First-principles data

Q: What does r2SCAN give for Bi1 Mn1 O3(001) surface in C2/c, no. 15 (top layer BiO, then O)?
A: The work function is 3.17 eV.